[r2SCAN+rVV10] CdInSbSe in R3m: mean on site force constant (Cd) = 69 N/m, mean on site force constant (In) = 131 N/m, mean on site force constant (Sb) = 143 N/m, mean on site force constant (Se) = 97 N/m
[r2SCAN+U shifted to the HSE06 gap] Mn₃NbO₈ in Cc: electronic permittivity = 5.71, refractive index at 589 nm = 2.55, birefringence at long wavelengths = 0.168, birefringence at 589 nm = 0.190, onset of direct absorption at 1 per μm = 2.44 eV